DFT results

Ba2Zn3SnGe4 in P-4m2; DFT-r2SCAN; Ba 5d projected DOS at the Fermi level (states/eV per Ba atom): 0.14; Zn 3d projected DOS at the Fermi level (states/eV per Zn atom): 0.007; Sn 5s projected DOS at the Fermi level (states/eV per Sn atom): 0.091; Sn 5p projected DOS at the Fermi level (states/eV per Sn atom): 0.23; Ge 4s projected DOS at the Fermi level (states/eV per Ge atom): 0.041; Ge 4p projected DOS at the Fermi level (states/eV per Ge atom): 0.24